DFT results

Formula & Symmetry & System & Functional & Remark & Result \\
\hline
RbLiOsCl6 & No. 149 & - & r2SCAN+rVV10 shifted to the HSE06 gap & - & refractive index extrapolated to infinite wavelength 1.87; ε∞ 3.51; index of refraction at 589 nm 1.74; long-wavelength Δn 0.082; refractive-index anisotropy at 589 nm 0.188; photon energy at which the direct absorption coefficient reaches 1 μm⁻¹ 1.57 eV \\
IrRh2Co2Cu3 & No. 69 & - & DFT-PBEsol & doubtful & net magnetic moment μ 0.6 Bohr magnetons per atom \\
Ti3MoRuCo & No. 99 & vanadium replacing Mo, 1/4 substitution & DFT-PBEsol & - & energy of substitution 0.2 eV \\
La3Pd5Ge & No. 74 & - & DFT-r2SCAN & - & partial DOS of La 5d states at EF per eV and La atom 0.61; partial DOS of La 4f states at EF per eV and La atom 0.058; partial DOS of Pd 4d states at EF per eV and Pd atom 0.13; partial DOS of Ge 4s states at EF per eV and Ge atom 0.045; partial DOS of Ge 4p states at EF per eV and Ge atom 0.43 \\
B2 TiRu & No. 221 & (110) face, TiRu termination above TiRu & DFT-r2SCAN & - & workfunction 4.5 eV \\
ZnPtV2O8 & No. 58 & (121) face, on: cation & r2SCAN+U & with the H2O split & energy change upon H2O adsorption on a metal or metalloid ion -2.10 eV; relative energy of adsorption ΔEad(H2O) − ΔEad(NH3) at a surface metal or metalloid ion 0.76 eV \\
Rb2CaEuBi2 & No. 115 & - & r2SCAN+rVV10 shifted to the HSE06 gap & - & calculated E_onset − Eg 0.21 eV; photon energy at which the direct absorption coefficient reaches 10 μm⁻¹ 3.08 eV; linear absorption coefficient (direct transitions, 589 nm) 5.0 per μm; ideal solar cell efficiency for a 0.5 μm thick absorber with direct absorption only 26.5 % \\
BeAg2PbTe4 & No. 121 & - & PET-OMAD-S (machine-learned potential) & - & min. optical phonon freq. at Γ (imag. as negative) 21.67 1/cm \\
CaMg2Se3 & Immm & - & DFT-HSE06 & - & calculated minimum direct energy gap 3.12 eV; calculated fundamental gap including spin–orbit effects 3.00 eV; calculated smallest same-k valence-to-conduction gap with SOC 3.00 eV \\
Ni2ZrGe & No. 63 & - & DFT-r2SCAN & - & magnitude of the Zr quadrupole coupling constant 14.4 MHz; max. NQR freq. (Zr) 3.88 MHz; principal EFG component Vzz at the Ge site 3.79 ×10²¹ V/m²; quadrupole asymmetry parameter for germanium 0.29; magnitude of the Ge quadrupole coupling constant 17.9 MHz; max. NQR freq. (Ge) 2.97 MHz \\
Mo4Cr5 & No. 139 & - & DFT-PBEsol & without LO-TO splitting & highest optical phonon frequency at Γ 335 1/cm \\
Fr2ScTe3 & Cmcm & - & r2SCAN+rVV10 & - & partial DOS of Sc 3d states at EF per eV and Sc atom 0.12; partial DOS of Te 5s states at EF per eV and Te atom 0.004; partial DOS of Te 5p states at EF per eV and Te atom 0.13 \\
CdZnTe2 & No. 115 & negative charge carriers (e⁻) & r2SCAN + spin-orbit coupling & - & maximum S²σ/τ at 600 K for abs(S) ≥ 100 μV/K 3.4 ×10¹⁰ W/(m K² s); maximum S²σ/τ at 900 K for abs(S) ≥ 100 μV/K 6.7 ×10¹⁰ W/(m K² s) \\
Sc5Ru4Pb & No. 123 & - & DFT-r2SCAN & - & ε2^inter(3 eV) 16; ε2^inter(5 eV) 11 \\
Ag5SbPON & P1 & - & r2SCAN+rVV10 & - & E_f -0.4 eV atom⁻¹ \\
C13H19Cl2NO & P-1 & - & r2SCAN+rVV10 & - & m*_DOS (electrons) 8.0 m_e; effective density of states for electrons at room temperature 5.7e+20 cm^-3; energy difference between the first and second conduction bands 0.04 eV; effective mass (holes) 12 m_e; mdh* 12 m_e; Nv at room temperature 1e+21 cm^-3 \\